Simulation summary

trigonal MgPbSSe [P3m1] | GGA-PBE | conventional cell volume 373.1 Å³ | number of formula units Z 3 | volume per atom 31.09 Å³
orthorhombic ordered Ge0.125Si0.875 [Pmm2] | SevenNet-l3i5 (machine-learned potential) | conventional cell volume (8 atoms) 166.5 Å³
orthorhombic boric oxide [Pbcn] | r2SCAN meta-GGA | conventional cell volume (Z = 4) 149.6 Å³ | volume per atom 7.480 Å³
orthorhombic cobalt nickel germanide (CoNiGe2) [Pmc21] | GGA-PBE | volume of the unit cell (Z = 2) 108.0 Å³
tetragonal InBN2 [P-4m2] | r2SCAN+rVV10 | cell volume 39.90 Å³ | number of formula units Z 1
monoclinic TaBiPbBaO6 [Cm] | r2SCAN+rVV10 | conventional cell volume 307.1 Å³ | number of formula units Z 2 | volume per atom 15.36 Å³
rhombohedral NdSb5O12 [R-3m] | r2SCAN meta-GGA | volume of the conventional unit cell (hexagonal axes) 751.1 Å³ | number of formula units Z 3
monoclinic Ti-W compound Ti4W [P21/m] | SevenNet-0 (machine-learned potential) | volume of the conventional unit cell 167.0 Å³ | number of formula units Z 2 | volume per atom 16.70 Å³